First-principles data

r²SCAN+rVV10 run on Y8Bi3AsTe4 (R-3m) finished: average atomic basin volume of yttrium from Bader analysis = 17.1 Å^3, average atomic basin volume of bismuth from Bader analysis = 42.7 Å^3, average atomic basin volume of arsenic from Bader analysis = 36.1 Å^3, average atomic basin volume of tellurium from Bader analysis = 41.6 Å^3
r2SCAN meta-GGA run on GaLa3 (P2_1/m, #11) finished: average atomic basin volume of lanthanum from Bader analysis = 29.9 Å^3, average atomic basin volume of gallium from Bader analysis = 33.1 Å^3
r2SCAN meta-GGA run on Ca2HgF6 (Immm) finished: average atomic basin volume of calcium from Bader analysis = 11.4 Å^3, average atomic basin volume of mercury from Bader analysis = 17.1 Å^3, average atomic basin volume of fluorine from Bader analysis = 13.9 Å^3
r2SCAN meta-GGA run on Ge2MoV5 (P-4m2, #115) finished: average atomic basin volume of vanadium from Bader analysis = 11.3 Å^3, average atomic basin volume of molybdenum from Bader analysis = 16.9 Å^3, average atomic basin volume of germanium from Bader analysis = 17.5 Å^3
r2SCAN meta-GGA run on Au3Pd2Zn (P-1, #2) finished: average atomic basin volume of palladium from Bader analysis = 15.8 Å^3, average atomic basin volume of gold from Bader analysis = 17.7 Å^3, average atomic basin volume of zinc from Bader analysis = 11.3 Å^3
r2SCAN meta-GGA run on Co2CuY2 (Immm, #71) finished: average atomic basin volume of yttrium from Bader analysis = 16.4 Å^3, average atomic basin volume of cobalt from Bader analysis = 19.4 Å^3, average atomic basin volume of copper from Bader analysis = 18.7 Å^3
r2SCAN meta-GGA run on hemihedrite (Cr6F2O32Pb10Si2Zn) finished: average atomic basin volume of lead from Bader analysis = 21.7 Å^3, average atomic basin volume of zinc from Bader analysis = 8.6 Å^3, average atomic basin volume of chromium from Bader analysis = 7.1 Å^3, average atomic basin volume of silicon from Bader analysis = 2.9 Å^3, average atomic basin volume of oxygen from Bader analysis = 15.2 Å^3, average atomic basin volume of fluorine from Bader analysis = 13.2 Å^3
r2SCAN meta-GGA run on L21 Au2InTm finished: average atomic basin volume of thulium from Bader analysis = 14.5 Å^3, average atomic basin volume of gold from Bader analysis = 24.2 Å^3, average atomic basin volume of indium from Bader analysis = 18.5 Å^3
r2SCAN meta-GGA run on CoGaSn2Te (P4/mmm) finished: average atomic basin volume of cobalt from Bader analysis = 14.7 Å^3, average atomic basin volume of gallium from Bader analysis = 18.5 Å^3, average atomic basin volume of tin from Bader analysis = 22.9 Å^3, average atomic basin volume of tellurium from Bader analysis = 36.0 Å^3
r²SCAN+U+rVV10 run on Cl6RuV (P31m, #157) finished: average atomic basin volume of ruthenium from Bader analysis = 12.9 Å^3, average atomic basin volume of vanadium from Bader analysis = 9.3 Å^3, average atomic basin volume of chlorine from Bader analysis = 27.3 Å^3
r2SCAN meta-GGA run on Cu4Au3Al (P4/mmm) finished: average atomic basin volume of copper from Bader analysis = 12.4 Å^3, average atomic basin volume of gold from Bader analysis = 18.7 Å^3, average atomic basin volume of aluminum from Bader analysis = 6.9 Å^3
r2SCAN meta-GGA run on Ra2ZnReO6 (Fm-3m) finished: average atomic basin volume of radium from Bader analysis = 23.4 Å^3, average atomic basin volume of zinc from Bader analysis = 9.2 Å^3, average atomic basin volume of rhenium from Bader analysis = 9.3 Å^3, average atomic basin volume of oxygen from Bader analysis = 12.3 Å^3
r2SCAN meta-GGA run on D019 Co3Nb finished: average atomic basin volume of niobium from Bader analysis = 12.5 Å^3, average atomic basin volume of cobalt from Bader analysis = 11.9 Å^3
r2SCAN meta-GGA run on B10CoLa2 (Pbam, #55) finished: average atomic basin volume of lanthanum from Bader analysis = 18.6 Å^3, average atomic basin volume of cobalt from Bader analysis = 11.0 Å^3, average atomic basin volume of boron from Bader analysis = 8.7 Å^3
r²SCAN+U run on K2Ni(SO4)2·6H2O (P21/c) finished: average atomic basin volume of potassium from Bader analysis = 20.7 Å^3, average atomic basin volume of nickel from Bader analysis = 9.0 Å^3, average atomic basin volume of hydrogen from Bader analysis = 1.7 Å^3, average atomic basin volume of sulfur from Bader analysis = 3.6 Å^3, average atomic basin volume of oxygen from Bader analysis = 17.1 Å^3
r2SCAN meta-GGA run on Al3CuSc4 (P4/mmm, #123) finished: average atomic basin volume of scandium from Bader analysis = 12.4 Å^3, average atomic basin volume of copper from Bader analysis = 21.8 Å^3, average atomic basin volume of aluminum from Bader analysis = 26.2 Å^3
r2SCAN meta-GGA run on BMoW2 (Cmcm, #63) finished: average atomic basin volume of tungsten from Bader analysis = 14.7 Å^3, average atomic basin volume of molybdenum from Bader analysis = 14.2 Å^3, average atomic basin volume of boron from Bader analysis = 9.4 Å^3
r2SCAN meta-GGA run on Ag2GeTeO6 (R3) finished: average atomic basin volume of silver from Bader analysis = 18.1 Å^3, average atomic basin volume of germanium from Bader analysis = 6.2 Å^3, average atomic basin volume of tellurium from Bader analysis = 8.8 Å^3, average atomic basin volume of oxygen from Bader analysis = 12.9 Å^3
r2SCAN meta-GGA run on AsPt2 (C2/m, #12) finished: average atomic basin volume of platinum from Bader analysis = 18.5 Å^3, average atomic basin volume of arsenic from Bader analysis = 14.7 Å^3
r2SCAN meta-GGA run on NiCu5Al6 (Cmmm) finished: average atomic basin volume of nickel from Bader analysis = 19.1 Å^3, average atomic basin volume of copper from Bader analysis = 17.8 Å^3, average atomic basin volume of aluminum from Bader analysis = 7.3 Å^3
r2SCAN meta-GGA run on Nb2O7Sn2 (C2/m, #12) finished: average atomic basin volume of tin from Bader analysis = 20.0 Å^3, average atomic basin volume of niobium from Bader analysis = 10.2 Å^3, average atomic basin volume of oxygen from Bader analysis = 13.8 Å^3
r²SCAN+U run on CuF6Tl3 (I4/mmm, #139) finished: average atomic basin volume of thallium from Bader analysis = 24.8 Å^3, average atomic basin volume of copper from Bader analysis = 8.6 Å^3, average atomic basin volume of fluorine from Bader analysis = 13.9 Å^3
r²SCAN+U run on Ag5Cu3HO16P4 (C2/c, #15) finished: average atomic basin volume of silver from Bader analysis = 18.1 Å^3, average atomic basin volume of copper from Bader analysis = 10.2 Å^3, average atomic basin volume of hydrogen from Bader analysis = 1.0 Å^3, average atomic basin volume of phosphorus from Bader analysis = 2.8 Å^3, average atomic basin volume of oxygen from Bader analysis = 13.2 Å^3
r2SCAN meta-GGA run on Sc2MgAu (P4/mmm) finished: average atomic basin volume of scandium from Bader analysis = 13.9 Å^3, average atomic basin volume of magnesium from Bader analysis = 22.0 Å^3, average atomic basin volume of gold from Bader analysis = 33.9 Å^3
r²SCAN+rVV10 run on CaAs4 (P41212) finished: average atomic basin volume of calcium from Bader analysis = 14.7 Å^3, average atomic basin volume of arsenic from Bader analysis = 29.8 Å^3
r2SCAN meta-GGA run on HfMn3Rh4 (Im-3m, #229) finished: average atomic basin volume of hafnium from Bader analysis = 12.0 Å^3, average atomic basin volume of manganese from Bader analysis = 10.9 Å^3, average atomic basin volume of rhodium from Bader analysis = 18.4 Å^3
r2SCAN meta-GGA run on Hf3NbRu4 (Pmmm, #47) finished: average atomic basin volume of hafnium from Bader analysis = 12.7 Å^3, average atomic basin volume of niobium from Bader analysis = 13.8 Å^3, average atomic basin volume of ruthenium from Bader analysis = 20.1 Å^3
r2SCAN meta-GGA run on Ta3W (Cmmm, #65) finished: average atomic basin volume of tantalum from Bader analysis = 17.1 Å^3, average atomic basin volume of tungsten from Bader analysis = 18.4 Å^3
r²SCAN+rVV10 run on RbLi2SbS4 (I-42m) finished: average atomic basin volume of rubidium from Bader analysis = 25.3 Å^3, average atomic basin volume of lithium from Bader analysis = 4.3 Å^3, average atomic basin volume of antimony from Bader analysis = 18.2 Å^3, average atomic basin volume of sulfur from Bader analysis = 36.1 Å^3
r²SCAN+rVV10 run on Cd2MgSe3 (Imm2, #44) finished: average atomic basin volume of magnesium from Bader analysis = 6.8 Å^3, average atomic basin volume of cadmium from Bader analysis = 22.0 Å^3, average atomic basin volume of selenium from Bader analysis = 38.1 Å^3
r²SCAN+rVV10 run on C17H13IN2O2Pd (P-1, #2) finished: average atomic basin volume of nitrogen from Bader analysis = 12.3 Å^3, average atomic basin volume of hydrogen from Bader analysis = 5.9 Å^3, average atomic basin volume of palladium from Bader analysis = 19.1 Å^3, average atomic basin volume of carbon from Bader analysis = 10.4 Å^3, average atomic basin volume of oxygen from Bader analysis = 17.3 Å^3, average atomic basin volume of iodine from Bader analysis = 48.8 Å^3
r²SCAN+rVV10 run on Cs3I8SrTl3 (R-3m, #166) finished: average atomic basin volume of cesium from Bader analysis = 41.0 Å^3, average atomic basin volume of thallium from Bader analysis = 34.6 Å^3, average atomic basin volume of strontium from Bader analysis = 20.8 Å^3, average atomic basin volume of iodine from Bader analysis = 56.4 Å^3